First-principles data

Pb3Nb2O8 (R-3m)
functional: MACE-MPA-0 (machine-learned potential)
conventional cell volume (hexagonal axes): 663.4 Å³
number of atoms in the cell: 39
volume per atom: 17.01 Å³

Al2ScGd (Fm-3m)
functional: r2SCAN
cell volume V (Z = 4): 343.2 Å³

InAlNbSe5 (P1)
functional: r2SCAN+rVV10
unit cell volume (Z = 8): 1623 Å³
volume per atom: 25.36 Å³

Ru2CaBa3S9 (P-3m1)
functional: r2SCAN
volume of the unit cell (15 atoms): 350.4 Å³

CdZnS2 (P3m1)
functional: MACE-MPA-0 (machine-learned potential)
cell volume V: 277.9 Å³
number of formula units Z: 3

CdNa2H4 (Fddd)
functional: PBE
unit-cell volume (Z = 8): 827.1 Å³

WSnCu6Se4S4 (Imm2)
functional: B3LYP+SOC
conventional cell volume (32 atoms): 733.3 Å³

FeCl3 (R-3)
functional: PBE+U
unit cell volume (hexagonal axes): 682.3 Å³
number of formula units Z: 6

Hf3MoN4 (Cmmm)
functional: r2SCAN+D3(BJ)-ATM
volume of the conventional unit cell: 179.3 Å³
number of formula units Z: 2

Ga5PtRu4 (P4/mmm)
functional: WC
unit cell volume: 137.2 Å³
number of atoms in the cell: 10

Cd2MgSe3 (Cmc21)
functional: HSE06
cell volume V (Z = 4): 674.1 Å³

VZrHf14O32 (P1)
functional: r2SCAN
cell volume V: 548.6 Å³
number of atoms in the cell: 48

WTa2 (P-3m1)
functional: r2SCAN+SOC
cell volume V (3 atoms): 51.70 Å³

Hf2Pd4Pt9 (I4/m)
functional: r2SCAN
volume of the unit cell: 471.0 Å³
number of formula units Z: 2

Ni3Co2Fe3 (P4mm)
functional: SevenNet-l3i5 (machine-learned potential)
unit cell volume: 85.27 Å³
number of formula units Z: 1

ZrHfPbBaO6 (Pmmm)
functional: PBEsol
unit cell volume (Z = 1): 142.4 Å³

YGe2 (I41/amd)
functional: PET-OMat-S (machine-learned potential)
cell volume V (12 atoms): 264.1 Å³

Al3GaIn2As6 (C2/m)
functional: PET-OMat-S (machine-learned potential)
cell volume: 499.9 Å³
number of formula units Z: 2
volume per atom: 20.83 Å³

Al5Ag38Ta8Sc29 (P4/mmm)
functional: r2SCAN
unit cell volume (80 atoms): 1516 Å³
volume per atom: 18.95 Å³

RbGaBr3 (C2/m)
functional: PET-OMat-S (machine-learned potential)
unit-cell volume: 806.8 Å³
number of formula units Z: 4
volume per atom: 40.34 Å³

AgH3NBr (P21/m)
functional: HSE06
cell volume V (Z = 2): 188.9 Å³

Ta2C (Pbcn)
functional: WC
unit cell volume (12 atoms): 163.7 Å³

rock-salt SnAs
functional: PET-OMat-S (machine-learned potential)
unit cell volume (8 atoms): 194.8 Å³

Zr2CSi (R-3m)
functional: PBEsol
unit cell volume (hexagonal axes): 189.2 Å³
number of formula units Z: 3

Fe2AcTlO6 (Imm2)
functional: r2SCAN+U
conventional cell volume: 244.0 Å³
number of atoms in the cell: 20

FeSO4F (P4/n)
functional: r2SCAN
conventional cell volume: 154.7 Å³
number of atoms in the cell: 14
volume per atom: 11.05 Å³

Tc2NbTi (Fm-3m)
functional: r2SCAN
unit cell volume (16 atoms): 246.2 Å³

Ni4VZr2Si4 (Imm2)
functional: MACE-MPA-0 (machine-learned potential)
cell volume V (22 atoms): 301.9 Å³
volume per atom: 13.72 Å³

Bi2ScAlO6 (R3)
functional: HSE06
volume of the conventional unit cell (hexagonal axes, Z = 3): 374.7 Å³

face-centered cubic Pb
functional: PET-OMAD-S (machine-learned potential)
cell volume: 120.2 Å³
number of atoms in the cell: 4

SnGa4Sb2Te (I-42m)
functional: r2SCAN+rVV10
volume of the unit cell: 463.0 Å³
number of atoms in the cell: 16
volume per atom: 28.94 Å³

YScO3 (R3c)
functional: r2SCAN
conventional cell volume (hexagonal axes): 384.9 Å³
number of atoms in the cell: 30